[DFT (r2SCAN)] CeHf7O16 (P1): volume of the conventional unit cell (24 atoms) = 275.3 Å³
[MACE-MPA-0 (machine-learned potential)] PbO2 (Pnma): volume of the conventional unit cell = 166.4 Å³, number of formula units Z = 4
[PET-OMat-S (machine-learned potential)] B7N4P3 (I-4m2): volume of the conventional unit cell = 228.9 Å³, number of atoms in the cell = 28
[r2SCAN+U] Ba2Ti11O24 (P1): volume of the conventional unit cell (Z = 1) = 452.1 Å³
[DFT (PBEsol)] SnGeTe2 (R-3m): volume of the conventional unit cell (hexagonal axes) = 340.2 Å³, number of atoms in the cell = 12
[SevenNet-0 (machine-learned potential)] GeO2 (Pna21): volume of the conventional unit cell = 195.6 Å³, number of atoms in the cell = 12
[r2SCAN+D3(BJ)] BiSbSe3 (Cm): volume of the conventional unit cell = 842.4 Å³, number of formula units Z = 6
[MACE-MPA-0 (machine-learned potential)] MgBeGe2Sb4 (I-4): volume of the conventional unit cell (Z = 2) = 462.2 Å³
[DFT (r2SCAN)] In5GaSn (Imma): volume of the conventional unit cell = 726.6 Å³, number of formula units Z = 4
[WC] GeSiO4 (I-4): volume of the conventional unit cell = 175.2 Å³, number of formula units Z = 2
[DFT (PBEsol)] Li4MgN2 (R-3m): volume of the conventional unit cell (hexagonal axes, 21 atoms) = 224.9 Å³, volume per atom = 10.71 Å³
[r2SCAN+rVV10] SnMoAs22Te12Se24 (P1): volume of the conventional unit cell = 1567 Å³, number of atoms in the cell = 60
[r2SCAN+rVV10] YPt2Ge (P63/mmc): volume of the conventional unit cell = 147.2 Å³, number of atoms in the cell = 8
[rev-vdW-DF2] NbO2(OCN) (Cm): volume of the conventional unit cell = 185.4 Å³, number of formula units Z = 2
[DFT (r2SCAN)] C49 ZrSi2: volume of the conventional unit cell (12 atoms) = 201.0 Å³
[PET-OMat-S (machine-learned potential)] Sc3Hf2ZrIr6 (Cmmm): volume of the conventional unit cell (Z = 2) = 417.1 Å³
[DFT (r2SCAN)] ScZn2Ga2 (I4/mmm): volume of the conventional unit cell = 168.1 Å³, number of formula units Z = 2
[DFT (PBEsol)] Hf3VO8 (C2/m): volume of the conventional unit cell (Z = 2) = 282.4 Å³
[PET-OMat-S (machine-learned potential)] YScInN3 (Imm2): volume of the conventional unit cell = 157.6 Å³, number of formula units Z = 2, volume per atom = 13.13 Å³
[DFT (r2SCAN)] layered perovskite Li2La2Ti3O10: volume of the conventional unit cell = 391.0 Å³, number of atoms in the cell = 34
[DFT (PBEsol)] Ti5Ta4Sn4C6 (P3m1): volume of the conventional unit cell (Z = 1) = 267.5 Å³
[DFT (r2SCAN)] LiCu3 (Pmm2): volume of the conventional unit cell = 46.59 Å³, number of formula units Z = 1, volume per atom = 11.65 Å³
[DFT (r2SCAN)] LaAuIn (Imm2): volume of the conventional unit cell (Z = 4) = 311.3 Å³
[SevenNet-0 (machine-learned potential)] In6Sb2AsP3 (P31m): volume of the conventional unit cell (Z = 1) = 362.0 Å³
[DFT (r2SCAN)] Ba2NiAs2 (I4/mmm): volume of the conventional unit cell = 342.3 Å³, number of formula units Z = 2, volume per atom = 34.23 Å³
[MACE-MPA-0 (machine-learned potential)] Co3Ni3Cu (Cm): volume of the conventional unit cell (Z = 2) = 155.4 Å³, volume per atom = 11.10 Å³
[r2SCAN+U] Ba2ZnNiO5 (Amm2): volume of the conventional unit cell = 527.0 Å³, number of formula units Z = 4, volume per atom = 14.64 Å³
[DFT (r2SCAN)] MnCoPdGa (F-43m): volume of the conventional unit cell (Z = 4) = 212.3 Å³
[PET-OMAD-S (machine-learned potential)] TiRuRhAl (F-43m): volume of the conventional unit cell = 217.9 Å³, number of atoms in the cell = 16
[r2SCAN+rVV10] Cd2Zn3O5 (Cm): volume of the conventional unit cell = 264.3 Å³, number of atoms in the cell = 20
[DFT (PBE)] TlY2F7 (C2/m): volume of the conventional unit cell (40 atoms) = 594.8 Å³
[DFT (r2SCAN)] NiGe (P4/nmm): volume of the conventional unit cell = 51.88 Å³, number of atoms in the cell = 4, volume per atom = 12.97 Å³